Simulation summary

Ag₂MnSbSe₄ (space group Pmn2₁, #31), neutral vacancy on the Sb sublattice, pure-element reservoirs, 32-atom supercell by r²SCAN -> defect formation energy 2.28 eV
Al₃N₇Ti₈ (space group R3̄m, #166), neutral vacancy on the Al sublattice, at the Al-rich extreme by r²SCAN -> defect formation energy 2.45 eV
AgMg₂Y₃ (space group P4/mmm, #123), neutral vacancy on the Mg sublattice, pure-element reservoirs, 24-atom supercell by PBEsol -> defect formation energy 1.54 eV
BeGeP₂ (space group I4̄2d, #122), neutral vacancy on the Be sublattice, at the Be-rich extreme by r²SCAN -> defect formation energy 3.69 eV
ordered In₀.₄Al₀.₆P (space group Cm, #8), neutral vacancy on the P sublattice (site 3 of 5), pure-element reservoirs, 30-atom supercell by PET-OMat-S+D3(BJ) (machine-learned potential) -> defect formation energy 2.31 eV
Br₄Cl₂NiRb₂ (space group I4/mmm, #139), neutral Ni interstitial, pure-element reservoirs, 36-atom supercell by SOGGA (remark: doubtful: it includes the strain energy of another functional's geometry) -> defect formation energy -0.47 eV
Bi₂Sr₅Te₂ (space group P2₁, #4), neutral vacancy on the Te sublattice, at the Te-rich extreme by r2SCAN+rVV10 -> defect formation energy 4.52 eV
C₃Mo₄ (space group R3m, #160), neutral vacancy on the Mo sublattice (site 3 of 4), Mo-rich environment, 28 atoms per supercell by HSE06 (remark: doubtful: it includes the strain energy of another functional's geometry) -> defect formation energy 2.70 eV
Ba₂Se₄Si (space group P2₁/m, #11), neutral vacancy on the Se sublattice, 4f site (0.01, 0.51, 0.28), under Se-rich conditions by r2SCAN+rVV10 -> defect formation energy 2.61 eV
Cr₂O₈RbSc (space group C2/m, #12), neutral antisite Sc on the Cr sublattice, pure-element reservoirs, 36-atom supercell by r²SCAN (remark: doubtful) -> defect formation energy 1.12 eV
AgCuPt₂Sc₄ (space group R3̄m, #166), neutral antisite Ag on the Cu sublattice, pure-element reservoirs, 32-atom supercell by r²SCAN -> defect formation energy 0.12 eV
F₆Li₂Nb (space group P3̄1m, #162), neutral vacancy on the Li sublattice, at the Li-rich extreme by r²SCAN -> defect formation energy 2.50 eV
NiRh₂Ta (space group I4/mmm, #139), neutral vacancy on the Ta sublattice, pure-element reservoirs, 32-atom supercell by SCAN+rVV10 (remark: doubtful: it includes the strain energy of another functional's geometry) -> defect formation energy 4.60 eV
ordered Cd₀.₅Hg₀.₅S₀.₆₂₅Te₀.₃₇₅ (space group Pm, #6), neutral vacancy on the S sublattice (site 4 of 5), pure-element reservoirs, 32-atom supercell by HSE06 (remark: doubtful: it includes the strain energy of another functional's geometry) -> defect formation energy 1.19 eV
Ge₂Ir₂Sm (space group P4/nmm, #129), neutral vacancy on the Ge sublattice, Wyck. 2b, frac. coords. 0.75 0.25 0.5, Ge-rich environment by r²SCAN -> defect formation energy 1.30 eV
PtSe₆Ti₃ (space group R3̄, #148), neutral antisite Pt on the Se sublattice, pure-element reservoirs, 30-atom supercell by PBEsol -> defect formation energy 1.76 eV
ordered BaZr₀.₇₅Ti₀.₂₅O₃ (space group I4mm, #107), neutral vacancy on the Zr sublattice, Wyck. 4b, frac. coords. 0 0.5 0.25, Zr-rich environment by r²SCAN -> defect formation energy 15.10 eV
K₂O₄Zn₃ (space group C2/c, #15), neutral vacancy on the Zn sublattice (site 1 of 2), pure-element reservoirs, 36-atom supercell by PBEsol -> defect formation energy 4.19 eV
In2PSb (space group Pm), neutral In-on-P antisite (site 2 of 3), 24-atom cell, from the pure elements by LDA (remark: doubtful: it includes the strain energy of another functional's geometry) -> defect formation energy 1.41 eV
NbRu₆Ta₂Ti₃ (space group P4mm, #99), neutral antisite Ru on the Ti sublattice (site 3 of 3), pure-element reservoirs, 24-atom supercell by PET-MAD-S 1.6 (machine-learned potential) -> defect formation energy 2.38 eV
Mg3Zn8Ga (space group Cm), neutral Zn vacancy (site 4 of 6), 36-atom cell, from the pure elements by LDA (remark: doubtful: it includes the strain energy of another functional's geometry) -> defect formation energy 0.99 eV
Hf₄O (space group R3̄, #148), neutral vacancy on the O sublattice (site 1 of 2), O-rich environment, 30 atoms per supercell by r²SCAN (remark: doubtful) -> defect formation energy 5.60 eV
In₆Mg₆Sr (space group C2/m, #12), neutral vacancy on the Mg sublattice (site 2 of 3), pure-element reservoirs, 26-atom supercell by TM (remark: doubtful: it includes the strain energy of another functional's geometry) -> defect formation energy 0.90 eV
Mo₅NbW₂ (space group I4/mmm, #139), neutral vacancy on the Nb sublattice, pure-element reservoirs, 32-atom supercell by PBEsol -> defect formation energy 4.13 eV